Computed values

formula, symmetry, case, functional, surface energy σ [J m⁻²]
FeAl2, Fddd, "(001) face, FeAl2 termination above FeAl2", r²SCAN, 1.63